Computed values

compound	symmetry	theory	remark	static ε_r	measured
half-Heusler ScNiBi	F-43m	r2SCAN	-	23.7	-
Ba2MgC6O6N6	R-3	r2SCAN	-	8.1	-
BeCdGeO₄	I-4	r2SCAN	-	8.1	-
K₃ScSi₂O₇	P6₃/mmc	r2SCAN	-	8.5	-
BaVF₇	P2₁/m	r2SCAN	-	11.3	-
YCuW₂O₈	P2/c	r2SCAN	-	20.5	-
Sc₃AlO₆	Cmc2₁	r2SCAN	-	16.4	-
Ca₂AlCrO₅	Ima2	r2SCAN+U and HSE06	-	12.2	-
La2SeS2	Immm	r2SCAN and r2SCAN+rVV10	-	12.8	-
Lu₂B₂O₄SeS	Cm	r2SCAN	-	9.9	-
Ca₂ScGaS₅	Cmc2₁	r2SCAN	-	16.0	-
rock-salt AgBr	Fm-3m	PBE0	-	15.4	static permittivity = 13.1 (face centered cubic)
wollastonite (CaSiO₃)	P-1	r2SCAN	-	7.0	static permittivity = 6.17 (wollastonite, 293 K)
Ag3NbSe4	P-43m	r2SCAN and r2SCAN+rVV10	-	5.9	-
CrMoF6	R-3	r2SCAN+U and HSE06	-	5.1	-
MgHg₂Cd₂Se₅	I-4m2	r2SCAN and r2SCAN+rVV10	-	13.7	-
K₄IClBr₂	I-4	PBEsol	-	3.6	-
ordered SrTe₀.₇₅Se₀.₂₅	P2/c	r2SCAN and r2SCAN+rVV10	-	10.5	-
BaAg2SiSeS3	P1	r2SCAN	-	11.9	-
MgCu₂SiS₂Se₂	Fmm2	PBEsol	doubtful	9.9	-
SnWO₄	Ama2	r2SCANh	-	81.7	-
CdCN₂	R-3m	r2SCAN	-	11.1	-
HgCdAsBr	Pmma	r2SCAN and r2SCAN+rVV10	-	9.8	-
NaSrSb	F-43m	PBEsol	-	10.3	-